Q: What does r2SCAN give for Ga4Al3P3Sb4 (R3m) (+1.6% biaxial strain in the (0001) plane, other dimensions held)?
A: The E_strained − E_unstrained is 5.899 meV atom⁻¹ and the average in-plane stress (tensile positive) is 2.336 GPa.